Calculated properties

CdHgZn3Te5 in R3m | Stillinger-Weber (force field) | unit cell volume (hexagonal axes) 912.9 Å³ | number of formula units Z 3
rhombohedral Ag₂InBiI₆ (silver indium bismuth iodide) in R3, #146 | DFT-HSE06 | unit cell volume (hexagonal axes) 1278 Å³ | number of atoms in the cell 30
orthorhombic Ca₃S₃SrTe in Amm2, #38 | DFT-r2SCAN | cell volume 425.6 Å³ | number of atoms in the cell 16 | volume per atom 26.60 Å³
rhombohedral MgOPSm in R3̄m, #166 | MACE-MPA-0 (machine-learned potential) | volume of the unit cell (hexagonal axes, Z = 6) 441.6 Å³
α-Bi2O2(SeO3) in Aem2 | r2SCAN+rVV10 | unit-cell volume (Z = 8) 1007 Å³
Bi2Ni5O12 in C2/m | r2SCAN+rVV10 | conventional cell volume (Z = 2) 434.3 Å³
hexagonal Mg-Ir compound Mg₃Ir in P6₃/mmc, #194 | DFT (LDA) | unit cell volume 132.7 Å³ | number of atoms in the cell 8
orthorhombic Ti-W compound TiW in Cmmm, #65 | MACE-MPA-0 (machine-learned potential) | unit cell volume 64.29 Å³ | number of formula units Z 2
tetragonal Hf₂ZrC₃ (hafnium zirconium carbide) in I4/mmm, #139 | DFT-PBE | volume of the unit cell 152.6 Å³ | number of formula units Z 2
CsZn4BiAs2 in P4/mmm | PET-OMat-S (machine-learned potential) | unit cell volume (Z = 1) 210.8 Å³ | volume per atom 26.35 Å³
cubic In-La-Y compound In₄LaY in F4̄3m, #216 | DFT-HSE06 | volume of the conventional unit cell 630.4 Å³ | number of atoms in the cell 24
orthorhombic NiPtSi₂ (nickel platinum silicide) in Pmc2₁, #26 | DFT-PBEsol | cell volume V 106.6 Å³ | number of formula units Z 2
orthorhombic Y₂ScInN₄ (yttrium scandium indium nitride) in Pmm2, #25 | DFT-r2SCAN | unit-cell volume 107.1 Å³ | number of formula units Z 1
cubic thallium hexachlorostannate in Fm3̄m, #225 | DFT-r2SCAN | cell volume (Z = 4) 1006 Å³
rhombohedral NaSSeY in R3m, #160 | optB88-vdW | unit cell volume (hexagonal axes, 12 atoms) 289.6 Å³ | volume per atom 24.13 Å³
Rb2KNaPb4Sb4 in Cm | DFT-HSE06 | unit cell volume (24 atoms) 925.0 Å³ | volume per atom 38.54 Å³
C15 YFe2 in Fd-3m | RPBE | conventional cell volume 402.5 Å³ | number of atoms in the cell 24
monoclinic scandium orthoaluminate in P2₁/m, #11 | MACE-MPA-0 (machine-learned potential) | volume of the conventional unit cell (Z = 2) 121.9 Å³
monoclinic As₂F₄O₃ in C2/c, #15 | DFT-r2SCAN | conventional cell volume (36 atoms) 435.2 Å³ | volume per atom 12.09 Å³
orthorhombic BaCaZnP₂ (barium calcium zinc phosphide) in Cmc2₁, #36 | DFT-r2SCAN | cell volume 497.4 Å³ | number of formula units Z 4
orthorhombic Nb₂AuN (niobium gold nitride) in Cmcm, #63 | DFT-r2SCAN | conventional cell volume (Z = 4) 229.0 Å³
triclinic S₄Se₂SnW₂ in P1, #1 | rev-vdW-DF2 | cell volume 185.7 Å³ | number of formula units Z 1
rhombohedral CdMg₃Se₄ (cadmium magnesium selenide) in R3̄m, #166 | DFT-r2SCAN | unit cell volume (hexagonal axes) 507.7 Å³ | number of formula units Z 3
Gd3Te2F4 in I4/mmm | DFT-r2SCAN | unit-cell volume 352.1 Å³ | number of atoms in the cell 18
tetragonal Ca₂ZnP₂ (calcium zinc phosphide) in I4/mmm, #139 | PET-OMat-S (machine-learned potential) | cell volume 260.8 Å³ | number of atoms in the cell 10
SC16 aluminium arsenide | RPBE | cell volume 354.2 Å³ | number of formula units Z 8
trigonal Bi₂SbY₃ in P3̄m1, #164 | MS-PBEl | unit-cell volume (6 atoms) 185.4 Å³ | volume per atom 30.91 Å³
orthorhombic Mn-Fe compound MnFe₃ in Cmmm, #65 | MEAM (force field) | volume of the unit cell 95.36 Å³ | number of atoms in the cell 8
NaLa2Si2SBr in R3m | DFT-PBEsol | cell volume (hexagonal axes, Z = 3) 503.2 Å³
rhombohedral Pb₅S₂Se₂Te in R3m, #160 | DFT-r2SCAN | cell volume (hexagonal axes) 878.7 Å³ | number of atoms in the cell 30
orthorhombic ScCoSi₂ (scandium cobalt silicide) in Cmcm, #63 | DFT-r2SCAN | cell volume 219.0 Å³ | number of atoms in the cell 16
kappa-Fe3AlC in Pm-3m | DFT-PBEsol (remark: doubtful) | unit-cell volume (Z = 1) 50.33 Å³